Calculations on CsKH2O2 in P1 with RPA@r2SCAN (remark: doubtful: it includes the strain energy of another functional's geometry) yield a ΔE_mix vs. Cmc21 CsHO and Cmc21 KHO of 33.23 meV atom⁻¹.